Simulation summary

Calculations on SrCaSn (Pnma) (T = 600 K) with r²SCAN yield a 50% thermal conductivity accumulation frequency of 42 1/cm and a 90% thermal conductivity accumulation frequency of 78 1/cm. With r²SCAN+rVV10, we obtain for NiMnFeS3 (P2_1/m) (T = 300 K) a 50% thermal conductivity accumulation frequency of 38 1/cm and a 90% thermal conductivity accumulation frequency of 94 1/cm. Calculations on Ag2MgSiS4 (I-42m) (T = 300 K) with r²SCAN yield a 50% thermal conductivity accumulation frequency of 44 1/cm and a 90% thermal conductivity accumulation frequency of 244 1/cm. Calculations on CrSe2 (R3m) (at 300 K) with r²SCAN+rVV10 yield a 50% thermal conductivity accumulation frequency of 67 1/cm and a 90% thermal conductivity accumulation frequency of 114 1/cm. With r²SCAN+rVV10, we obtain for RbLuS2 (R-3m) (T = 600 K) a 50% thermal conductivity accumulation frequency of 57 1/cm and a 90% thermal conductivity accumulation frequency of 106 1/cm. Calculations on In6IrO12 (R-3) (T = 300 K) with r²SCAN yield a 50% thermal conductivity accumulation frequency of 48 1/cm and a 90% thermal conductivity accumulation frequency of 155 1/cm. Calculations on lutetium sesquiselenide (Lu2Se3) (Fddd) (T = 300 K) with r²SCAN+rVV10 yield a 50% thermal conductivity accumulation frequency of 34 1/cm and a 90% thermal conductivity accumulation frequency of 74 1/cm. With r²SCAN, we obtain for Sc2Zr5O13 (R3) (at 300 K) a 50% thermal conductivity accumulation frequency of 40 1/cm and a 90% thermal conductivity accumulation frequency of 261 1/cm. With r²SCAN+rVV10, we obtain for La2YScSe6 (P2_1/c) (T = 300 K) a 50% thermal conductivity accumulation frequency of 41 1/cm and a 90% thermal conductivity accumulation frequency of 159 1/cm. With r²SCAN, we obtain for BaSr2Y6O12 (P-6) (T = 600 K) a 50% thermal conductivity accumulation frequency of 73 1/cm and a 90% thermal conductivity accumulation frequency of 228 1/cm. Calculations on K3GeSe3 (C2/m) (T = 300 K) with r²SCAN+rVV10 yield a 50% thermal conductivity accumulation frequency of 29 1/cm and a 90% thermal conductivity accumulation frequency of 113 1/cm. Calculations on Nb2Pd3Se8 (Pbam) (at 300 K) with r²SCAN yield a 50% thermal conductivity accumulation frequency of 39 1/cm and a 90% thermal conductivity accumulation frequency of 93 1/cm. Calculations on disodium dimolybdate (Na2Mo2O7) (Cmce) (T = 300 K) with r²SCAN yield a 50% thermal conductivity accumulation frequency of 61 1/cm and a 90% thermal conductivity accumulation frequency of 603 1/cm. With r²SCAN, we obtain for CoAuS2 (R-3m) (T = 600 K) a 50% thermal conductivity accumulation frequency of 115 1/cm and a 90% thermal conductivity accumulation frequency of 236 1/cm. Calculations on inverse spinel cobalt gallate (Imma) (T = 300 K) with r²SCAN+U yield a 50% thermal conductivity accumulation frequency of 75 1/cm and a 90% thermal conductivity accumulation frequency of 174 1/cm. With r²SCAN, we obtain for barium metasilicate (BaSiO3) (C2/c) (T = 600 K) a 50% thermal conductivity accumulation frequency of 45 1/cm and a 90% thermal conductivity accumulation frequency of 144 1/cm. With r²SCAN+rVV10, we obtain for C14H12Co3N2O12 (P-1) (T = 300 K) a 50% thermal conductivity accumulation frequency of 55 1/cm and a 90% thermal conductivity accumulation frequency of 116 1/cm. With r²SCAN+rVV10, we obtain for Ag2MgSiTe4 (I-42m) (T = 300 K) a 50% thermal conductivity accumulation frequency of 27 1/cm and a 90% thermal conductivity accumulation frequency of 89 1/cm. With r²SCAN, we obtain for KPt2S3 (R-3m) (T = 300 K) a 50% thermal conductivity accumulation frequency of 38 1/cm and a 90% thermal conductivity accumulation frequency of 158 1/cm. Calculations on β-zirconium nitride bromide (T = 300 K) with r²SCAN+rVV10 yield a 50% thermal conductivity accumulation frequency of 75 1/cm and a 90% thermal conductivity accumulation frequency of 162 1/cm. With r²SCAN+U, we obtain for AlCrGeO6 (P4_2nm) (T = 300 K) a 50% thermal conductivity accumulation frequency of 105 1/cm and a 90% thermal conductivity accumulation frequency of 279 1/cm. Calculations on SrTiSi3O9 (P-6c2) (T = 600 K) with r²SCAN yield a 50% thermal conductivity accumulation frequency of 96 1/cm and a 90% thermal conductivity accumulation frequency of 429 1/cm. With r²SCAN, we obtain for GdBi2O4Br (P4/mmm) (T = 300 K) a 50% thermal conductivity accumulation frequency of 55 1/cm and a 90% thermal conductivity accumulation frequency of 278 1/cm. Calculations on lanthanum disulphide (LaS2) (Pnma) (T = 600 K) with r²SCAN yield a 50% thermal conductivity accumulation frequency of 53 1/cm and a 90% thermal conductivity accumulation frequency of 133 1/cm. With r²SCAN, we obtain for neodymium aluminum oxide (NdAlO3) (R-3c) (T = 300 K) a 50% thermal conductivity accumulation frequency of 111 1/cm and a 90% thermal conductivity accumulation frequency of 485 1/cm. Calculations on ordered CaTe0.8Se0.2 (Immm) (T = 300 K) with r²SCAN+rVV10 yield a 50% thermal conductivity accumulation frequency of 45 1/cm and a 90% thermal conductivity accumulation frequency of 86 1/cm. With r²SCAN, we obtain for zirconium monotelluride (ZrTe) (P-6m2) (T = 600 K) a 50% thermal conductivity accumulation frequency of 85 1/cm and a 90% thermal conductivity accumulation frequency of 140 1/cm. With r²SCAN, we obtain for fluorite-type platinum dialuminide (T = 300 K) a 50% thermal conductivity accumulation frequency of 78 1/cm and a 90% thermal conductivity accumulation frequency of 255 1/cm. With r²SCAN+U, we obtain for manganese(II) selenate (MnSeO4) (Cmcm) (T = 300 K) a 50% thermal conductivity accumulation frequency of 65 1/cm and a 90% thermal conductivity accumulation frequency of 173 1/cm. Calculations on NdZnAsO (P4/nmm) (T = 300 K) with r²SCAN yield a 50% thermal conductivity accumulation frequency of 62 1/cm and a 90% thermal conductivity accumulation frequency of 376 1/cm. With r²SCAN+U, we obtain for holmium manganite (HoMnO3) (Pnma) (T = 600 K) a 50% thermal conductivity accumulation frequency of 67 1/cm and a 90% thermal conductivity accumulation frequency of 418 1/cm. With r²SCAN+rVV10, we obtain for BiMnSe3 (P2_1/m) (T = 300 K) a 50% thermal conductivity accumulation frequency of 30 1/cm and a 90% thermal conductivity accumulation frequency of 95 1/cm.